Simulation summary

## LaBi3S6 in P21/c
r²SCAN results
electronic dielectric constant: 10.61

## K1 P2 S6 Sb1 in P2_12_12_1
r²SCAN results
electronic dielectric constant: 5.73

## LuBO3 (lutetium borate) in P6_322
r²SCAN results
electronic dielectric constant: 3.25
frequency of the lowest-lying optic mode at the zone centre: 122 1/cm
highest zone-centre vibrational frequency including the LO shift: 1396 1/cm

## S28 Ti9 Zr5 in P2/m
r²SCAN results
electronic dielectric constant: 12.12

## Na3ZnO(PO4) in Pna21
r²SCAN results
electronic dielectric constant: 2.50
frequency of the lowest-lying optic mode at the zone centre: 40 1/cm
highest zone-centre vibrational frequency including the LO shift: 1102 1/cm

## ordered Ga0.5Al0.5F3 in C2/m
r²SCAN results
electronic dielectric constant: 1.92

## Pb3ScF9 in R-3
r²SCAN results
electronic dielectric constant: 3.09

## InO(OH) (indium oxyhydroxide) in Pmn2_1
r²SCAN results
electronic dielectric constant: 3.85
frequency of the lowest-lying optic mode at the zone centre: 106 1/cm
highest zone-centre vibrational frequency including the LO shift: 2818 1/cm

## BiTeO3F in P21
r²SCAN results
electronic dielectric constant: 4.45

## claudetite I (arsenic trioxide)
r²SCAN results
electronic dielectric constant: 3.76

## F6 La1 Li2 Rb1 in P4/mmm
r²SCAN results
electronic dielectric constant: 2.46
frequency of the lowest-lying optic mode at the zone centre: 59 1/cm
highest zone-centre vibrational frequency including the LO shift: 529 1/cm
average frequency of the IR-active modes: 74 1/cm

## Ca2 F6 Mg1 in P312
r²SCAN results
electronic dielectric constant: 2.02
lowest optic-mode frequency ω_opt,min: 56 1/cm
highest zone-centre vibrational frequency including the LO shift: 547 1/cm
1/ε_∞ − 1/ε_0: 0.376